RPBE run on Ca3 Cr2 O12 Si3 (space group Ia3̄d) finished: spin magnetic moment μS on the chromium atom = 2.44 Bohr magnetons